Calculated properties

| Crystal | Space group | Theory | Mean Pb-site bond distance (CN = 3) [Å] |
|---|---|---|---|
| Pb2Te5 | C2/m | r2SCAN meta-GGA | 3.035 |